Calculated properties

According to DFT (r2SCAN), Cd3Te2Se (space group Cc) has a volume of the conventional unit cell of 791.8 Å³ and a number of atoms in the cell of 24.